Calculated properties

Cs2Ag2HfS4 (C222); PBEsol, with the gap widened to HSE06's; electronic permittivity with the gap widened to HSE06's: 4.2; static permittivity with the gap widened to HSE06's: 9.3